First-principles data

formula; space group; method; unit-cell volume [Å³]; number of atoms in the cell
Ba2ZnO2Cl2; C2/m, #12; DFT-HSE06; 329.8; 14